DFT results

At the r2SCAN+rVV10 level, BaBeAs2 (space group I4/mmm) shows a formation energy per atom of -0.8 eV/atom. At the vdW-DF2 level, NbTa3 (space group P4/mmm) shows a mean density of states in a window of roughly ±0.2 eV centred on EF of 1.549 states/eV per atom and an average band velocity magnitude at EF of 4.755 10⁵ m/s. According to r2SCAN+rVV10, RbCdAs (space group P63/mmc, hexagonal) has a calculated Kane parameter Ep for the transition across the lowest direct bandgap of 8.78 eV and a calculated absorption onset relative to the band gap of 0.06 eV. At the r2SCAN+rVV10 level, KSrPo3 (space group Cmcm, orthorhombic) (NSP calculation) shows a formation energy per atom of -0.9 eV/atom. According to PBE0@PBE, Ga4Se3S (space group P3m1, trigonal) ((0001)-plane biaxial strain: -1.2%) has a calculated minimum direct energy gap of 2.691 eV. According to PBEsol, for one domain at 0 K, rhombohedral BaTiO3 has an unsigned longitudinal piezoelectric modulus d in the c direction of 14.6 pC/N. According to r2SCAN+rVV10, KMgBi (space group P4/nmm, tetragonal) (remark: or more) has a maximum eigenvalue of the hole effective-mass tensor of 50 m₀. According to DFT-PBEsol, alpha-MgH2 has a single-crystal elastic constant C33 of 133.7 GPa, a single-crystal elastic constant C44 of 36.68 GPa, a polycrystalline Poisson's ratio ν (Hill average) of 0.239, a polycrystalline P-wave velocity of 8.124 km/s, a polycrystalline transverse sound velocity of 4.756 km/s and a Debye characteristic temperature from elastic data of 728.7 K. According to DFT (r2SCAN), Ba2LuOsO6 (space group Fm-3m, cubic) has a density ρ of 8.55 g/cm^3 and a cohesive energy (E_coh) of 6.14 eV/atom. At the HSE06@PBE level, rorisite (CaFCl) (space group P4/nmm) (-1.5% biaxial strain in the (001) plane) shows a calculated minimum direct energy gap of 7.337 eV. As measured, CuY (Pm-3m) has a = 3.476 Å (CsCl type, 298 K). At the DFT-PBEsol level, CuY (space group Pm-3m) shows a density ρ of 6.342 g/cm^3, an average nearest-neighbor distance of 2.960 Å, a lattice parameter along the a axis of 3.417 Å and an average distance from the Y site to its 8 nearest neighbors of 2.960 Å. According to DFT-PBEsol, TaMo2 (space group Fmmm, orthorhombic) has a polycrystalline transverse sound velocity of 2.896 km/s and a Debye characteristic temperature from elastic data of 382.9 K.